Simulation summary

compound & symmetry & functional & unit cell volume (Z = 2) [Å³] \\
\hline
Tl$_2$NbOF$_5$ & I4mm & r2SCAN+rVV10 & 318.1 \\